First-principles data

At the rev-vdW-DF2 level, KTaO3 (space group Pm-3m) (+2% uniaxial strain along [111]) shows an energy relative to the unstrained cell of 4.488 meV/atom and a uniaxial stress, positive in tension of 5.298 GPa.

At the MS0 level, calcium potassium selenide (CaK₂Se₂) (space group P3̄m1, No. 164) (biaxially strained by -0.8% in the (101̄0) plane) shows an energy relative to the unstrained cell of 0.561 meV/atom and a mean in-plane stress, positive in tension of -0.298 GPa.

According to EAM (force field), Ti2Cu3Ag3 (space group Pmm2) (+2.4% biaxial strain in the (001) plane) has an energy relative to the unstrained cell of 8.161 meV/atom and a mean in-plane stress, positive in tension of 3.363 GPa.

According to LDA, rock-salt magnesium selenide (space group Fm3̄m, No. 225) (biaxially strained by +1.5% in the (110) plane) has an energy relative to the unstrained cell of 3.658 meV/atom and a mean in-plane stress, positive in tension of 2.119 GPa.

At the MEAM (force field) level, Mn2Fe4CoNi5 (space group Pmm2) (-0.5% uniaxial strain along [010]) shows an energy relative to the unstrained cell of 0.150 meV/atom and a uniaxial stress, positive in tension of -0.819 GPa.

At the LDA level, Ge₃Sn₂SeTe₄ (space group Imm2, No. 44) (biaxially strained by +3% in the (001) plane) shows an energy relative to the unstrained cell of 16.37 meV/atom and a mean in-plane stress, positive in tension of 3.095 GPa.

According to PBEsol, Pb3Sn2S2Se3 (space group R3m) (-0.5% biaxial strain in the (11-20) plane) has an energy relative to the unstrained cell of 0.445 meV/atom and a mean in-plane stress, positive in tension of -0.540 GPa.

At the LDA level, cinnabar (HgS) (space group P3221) (+0.8% biaxial strain in the (11-20) plane) shows an energy relative to the unstrained cell of 0.590 meV/atom and a mean in-plane stress, positive in tension of 0.522 GPa.

At the r2SCAN level, Pb₅S₂SeTe₂ (space group I4mm, No. 107) (biaxially strained by +2% in the (110) plane) shows an energy relative to the unstrained cell of 6.552 meV/atom and a mean in-plane stress, positive in tension of 1.613 GPa.

According to SevenNet-0 (machine-learned potential), bismuth vanadium chloride (BiVCl₆) (space group R3̄, No. 148) (under uniaxial strain of +1% in the [0001] direction) has an energy relative to the unstrained cell of 0.235 meV/atom and a uniaxial stress, positive in tension of 0.279 GPa.

According to PBEsol, magnesium zinc oxide (Mg₂ZnO₃) (space group Immm, No. 71) (under uniaxial strain of -0.8% in the [001] direction) has an energy relative to the unstrained cell of 0.622 meV/atom and a uniaxial stress, positive in tension of -2.206 GPa.

At the MACE-MPA-0 (machine-learned potential) level, MnPd2In (space group Fm-3m) (+1.5% biaxial strain in the (001) plane) shows an energy relative to the unstrained cell of -0.004 meV/atom and a mean in-plane stress, positive in tension of 0.159 GPa.